Calculated properties

According to HSE06, Ru<sub>2</sub>Mo<sub>3</sub>Cr [R-3m, rhombohedral] (+2.4% (11-20) biaxial strain) has a lowest q = 0 optical phonon frequency ν<sub>opt</sub> (minus sign if imaginary) of 53.68 1/cm. At the r²SCAN level, La11Ni4Sn6 [C2/m] shows a density of states at the Fermi level with spin-orbit coupling of 0.48 per eV per atom. According to r²SCAN, amorphous La50Zr50 oxynitride with 50% N (remark: a learned potential made the glass) has an ε<sub>s</sub> of 27.7. According to HSE06, MnSc2TiO6 [R3] has a theoretical E<sub>g</sub> of 3.7 eV. According to r²SCAN+U, IrNiCa<sub>2</sub>O<sub>6</sub> [C2/m, monoclinic] has a Pugh's ratio B/G of 2.83, a longitudinal sound velocity of 6.06 km/s, a transverse sound velocity of 2.97 km/s, a Debye velocity of 3.34 km/s, a characteristic Debye temperature Θ of 441 K and a κ<sub>L</sub>,min of 1.3 W m⁻¹ K⁻¹. At the r²SCAN level, Ni<sub>15</sub>Fe<sub>4</sub>Sb [P4/mmm, tetragonal] shows an average Fe Bader charge of 0.53 e, an average Ni Bader charge of -0.16 e and an average Sb Bader charge of 0.30 e. At the r²SCAN+rVV10 level, CmPoCl [Pnma, orthorhombic] shows a Bader partial charge averaged over Cm sites of 1.74 e, an average Po Bader charge of -0.96 e and an average Cl Bader charge of -0.78 e. According to rVV10, In<sub>3</sub>Si<sub>3</sub>PTe<sub>8</sub> [P1, triclinic] (near configuration) has an E<sub>int</sub> of the pair (< 0 for attraction) of 0.070 eV. At the r²SCAN level, PtAc<sub>2</sub>LiO<sub>6</sub> [P2<sub>1</sub>/c, monoclinic] shows a Pt 5d electron count per atom (filled states) of 7.3, a mean energy of the filled platinum 5d states measured from the Fermi level of -4.55 eV, an Ac 6d electron count per atom (filled states) of 1.0, a mean energy of the filled actinium 6d states measured from the Fermi level of -3.10 eV, an Ac 5f electron count per atom (filled states) of 0.4 and a mean energy of the filled actinium 5f states measured from the Fermi level of -2.85 eV. At the r²SCAN level, TiZr<sub>2</sub>N [P6<sub>3</sub>/mmc, hexagonal] shows an E<sub>form</sub> of -0.9 eV/atom. According to r²SCAN with HSE06 band edges, the Mg_Cu defect in NbTaCu₆Se₈ [F4̄3m] (in the growth environment that most promotes this defect) (remark: further charges may be stable) has a formation energy (E<sub>F</sub> = E<sub>g</sub>/2) of 1.48 eV. According to CHGNet 0.3.0 (machine-learned potential), MAX-phase niobium gallium carbide (+0.8% (10-10) biaxial strain) has a lowest q = 0 optical phonon frequency ν<sub>opt</sub> (minus sign if imaginary) of 21.58 1/cm. According to r²SCAN+rVV10 with HSE06 band edges, MoSTe on MoTe2 (remark: this method failed a lab check: barrier for holes) has a valence band discontinuity ΔE<sub>v</sub> (positive if higher in the bottom layer) of -0.291 eV. According to r²SCAN, AgYSeS [P2<sub>1</sub>, monoclinic] has an electronic dielectric constant of 7.40, a lattice contribution to the static dielectric constant of 9.68, a refraction index of 2.72, an optical birefringence of 0.130, a reflectance R (hν < E<sub>g</sub>) of 0.214 and an electronic dipole polarizability of 15.1 Å³ per formula unit. According to r²SCAN, RuPu<sub>3</sub>Rb<sub>2</sub>O<sub>12</sub> [P2, monoclinic] has a conduction-band effective mass of 6.60 m0. According to r²SCAN+U+rVV10, C<sub>3</sub>H<sub>3</sub>MnNaO<sub>6</sub> [P2<sub>1</sub>3, cubic] has a Pugh's ratio B/G of 1.49, a longitudinal sound velocity of 4.00 km/s, a transverse sound velocity of 2.38 km/s, a Debye velocity of 2.64 km/s, a characteristic Debye temperature Θ of 331 K and a κ<sub>L</sub>,min of 0.87 W m⁻¹ K⁻¹.